Simulation summary

## tetragonal LiBeP in P4/nmm, no. 129, valence-band holes
HSE06 + SOC results
highest power factor over relaxation time (300 K): 22 ×10¹⁰ W/(m K² s)
highest power factor over relaxation time (600 K): 51 ×10¹⁰ W/(m K² s)
highest power factor over relaxation time (900 K): 84 ×10¹⁰ W/(m K² s)

## tetragonal Mg5PdIn in P4/mmm, no. 123
GAM results
energy of formation: 0.0 eV/atom